First-principles data

According to WC, AlPt12Cr3 in P4/mmm has a total magnetic moment of 7.73 μB per formula unit.
At the r2SCAN0 level, beryllium carbonate (BeCO3) in Aem2 shows a total magnetic moment of 0.00 μB per formula unit.
According to LDA (VWN), CoTi in Pm-3m (remark: doubtful) has a total magnetic moment of 0.00 μB per formula unit.
At the r²SCAN level, Ni4MnGd in F-43m shows a total magnetic moment of 1.40 μB per formula unit.
At the BEEF-vdW level, Mo3TiCs2O12 in R3 shows a total magnetic moment of 0.00 μB per formula unit.
According to vdW-DF-cx, Sn2MoSiO6 in R3 (remark: another spin order may be lower) has a total magnetic moment of 2.0 μB per formula unit.
At the r²SCAN level, In6Cu2Ni in P-3m1 shows a total magnetic moment of 0.00 μB per formula unit.
According to r²SCAN, RuO2 in Pa-3 (remark: in its own antiferromagnetic order) has a total magnetic moment of 0.00 μB per formula unit.
At the r2SCAN+rVV10 level, KNaTiO3 in C2/c shows a total magnetic moment of 0.00 μB per formula unit.
According to r²SCAN, Pd2Sc in I4/mmm has a total magnetic moment of 0.00 μB per formula unit.
According to rev-vdW-DF2, W2Nb3Ti3O16 in P-1 has a total magnetic moment of 0.00 μB per formula unit.
According to r²SCAN, MoZn3O6 in P3 has a total magnetic moment of 0.00 μB per formula unit.
According to r2SCAN+U, SrMn2O4 in P21/m has a total magnetic moment of 0.00 μB per formula unit.
According to r²SCAN, ZnHfN2 in Pna21 has a total magnetic moment of 0.00 μB per formula unit.
According to HSE06, Zn7Ti2Sc4 in R3m (remark: another spin order may be lower) has a total magnetic moment of 5.02 μB per formula unit.
According to r²SCAN, Ga3Rh8Mn4Ge in R-3m has a total magnetic moment of 17.97 μB per formula unit.
At the r²SCAN level, Hg2F5 in P-1 shows a total magnetic moment of 0.00 μB per formula unit.
According to r2SCAN+rVV10, Ho2Sb3Te in P4mm (remark: 4f moments left out) has a total magnetic moment of 0.00 μB per formula unit.
At the HSE06 level, barium metatantalate (BaTa2O6) in Fm-3m shows a total magnetic moment of 0.00 μB per formula unit.
At the WC level, IrFe6Hf in P4/mmm (remark: another spin order may be lower) shows a total magnetic moment of 13.54 μB per formula unit.
At the r²SCAN level, Pd6CeCa5 in Amm2 (remark: the magnetic order is undecided) shows a total magnetic moment of 1.06 μB per formula unit.
According to r2SCAN+rVV10, BiTlP2S6 in P21 has a total magnetic moment of 0.00 μB per formula unit.
According to GGA-PBEsol, CoFe7N2 in I4/mmm (remark: doubtful: two programs disagree under PBEsol; another spin order may be lower) has a total magnetic moment of 14.82 μB per formula unit.
According to r2SCAN+rVV10, Ag2GeTeS2 in Cc has a total magnetic moment of 0.00 μB per formula unit.
According to r²SCAN, ZnSrSb3 in P21/m has a total magnetic moment of 0.00 μB per formula unit.
At the HSE06+D3(BJ) level, MoVSe4 in P-6m2 shows a total magnetic moment of 1.00 μB per formula unit.
According to LDA, Ag3CoTi4 in P4/mmm has a total magnetic moment of 0.00 μB per formula unit.
According to SCAN, Mn3B in Pnma (remark: other calculations of this phase find no net moment) has a total magnetic moment of 9.86 μB per formula unit.
At the r²SCAN level, FeCo3Al2 in P4/mmm shows a total magnetic moment of 5.24 μB per formula unit.
At the r²SCAN level, TlMn4As3 in P4/mmm shows a total magnetic moment of 0.00 μB per formula unit.
At the LDA level, In2FeMn in P4/mmm (remark: other calculations of this phase find no net moment) shows a total magnetic moment of 4.79 μB per formula unit.
According to LDA, Zn3Cu2O5 in R3m has a total magnetic moment of 0.00 μB per formula unit.